Calculated properties

According to r2SCAN, Sb$_{2}$Th (P4/nmm) has a volume of the unit cell (Z = 2) of 179.2 Å³.

According to r2SCAN, AuFe$_{4}$Pd$_{3}$ (I4/mmm) has a volume of the unit cell (Z = 2) of 223.8 Å³.

At the HSE06 level, BaCo$_{3}$Ni$_{2}$ (P6/mmm) (remark: doubtful: the cell isn't fully relaxed) shows a volume of the unit cell (6 atoms) of 98.80 Å³.

According to BEEF-vdW, CoTi$_{2}$ (I4/mcm) has a volume of the unit cell (Z = 4) of 178.5 Å³.

According to r2SCAN, AuNb$_{2}$Pd (Cmmm) has a volume of the unit cell of 133.4 Å³ and a number of atoms in the cell of 8.

At the PBE+D3(BJ) level, Sb$_{4}$Se$_{3}$Te$_{3}$ (Pm) shows a volume of the unit cell of 584.5 Å³ and a number of formula units Z of 2.

At the r2SCAN level, CSn (R3m) shows a volume of the unit cell (hexagonal axes, 66 atoms) of 1061 Å³.

According to HSE06, N$_{4}$WZn$_{3}$ (Pnma) has a volume of the unit cell (32 atoms) of 406.4 Å³ and a volume per atom of 12.70 Å³.

At the PBEsol level, Pb$_{3}$S$_{3}$SeZn (Pmmm) shows a volume of the unit cell of 192.9 Å³, a number of formula units Z of 1 and a volume per atom of 24.11 Å³.

At the PET-OMat-S (machine-learned potential) level, GePb$_{6}$Sn (P$\bar{4}$2m) shows a volume of the unit cell (8 atoms) of 319.5 Å³.

According to r2SCAN, O$_{5}$PtScTm (Pbam) has a volume of the unit cell of 368.3 Å³ and a number of formula units Z of 4.

At the MACE-MPA-0 (machine-learned potential) level, La$_{2}$Mg$_{3}$Sr (P4/mmm) shows a volume of the unit cell of 196.4 Å³ and a number of atoms in the cell of 6.

At the HSE06 level, AuCa$_{2}$CuP$_{2}$ (P$\bar{6}$m2) shows a volume of the unit cell (Z = 1) of 119.1 Å³.

According to PBE, ReVZr (Imma) has a volume of the unit cell of 205.2 Å³ and a number of atoms in the cell of 12.

At the r2SCAN level, In3Al2N5 (Cmc21) shows a volume of the unit cell of 530.0 Å³ and a number of formula units Z of 4.

According to r2SCAN, InO$_{6}$TaTi (P$\bar{3}$1c) has a volume of the unit cell of 209.3 Å³ and a number of atoms in the cell of 18.

According to optB86b-vdW, BrIrTe (P2$_{1}$3) has a volume of the unit cell of 269.6 Å³, a number of atoms in the cell of 12 and a volume per atom of 22.47 Å³.

According to r2SCAN, Mg2CdHgSe4 (P3m1) has a volume of the unit cell (8 atoms) of 222.1 Å³.

At the LDA level, FeIrNiTa (Pmmm) shows a volume of the unit cell (Z = 1) of 50.51 Å³.

According to r2SCAN, Ag$_{2}$CoLa$_{3}$ (Cmmm) has a volume of the unit cell of 319.8 Å³, a number of atoms in the cell of 12 and a volume per atom of 26.65 Å³.

According to EAM (force field), Ag5Pd3Al (Imm2) has a volume of the unit cell of 288.8 Å³ and a number of atoms in the cell of 18.

At the r2SCAN+U level, F$_{6}$K$_{3}$Ni (I4/m) shows a volume of the unit cell (Z = 2) of 312.6 Å³ and a volume per atom of 15.63 Å³.

At the PBEsol level, Nb$_{6}$PdTa (Pm$\bar{3}$) shows a volume of the unit cell of 139.3 Å³ and a number of atoms in the cell of 8.

According to PET-OMAD-S (machine-learned potential), B$_{4}$PdPt$_{5}$ (C2) has a volume of the unit cell of 240.9 Å³, a number of formula units Z of 2 and a volume per atom of 12.05 Å³.